Calculated properties

| Compound | Symmetry | System | Theory | Room-temperature resistivity [uOhm cm] |
|---|---|---|---|---|
| Y₂LaNO₂ | P-3m1 | at the lattice parameters of LaSc₂NO₂ | r2SCAN | 12.1 |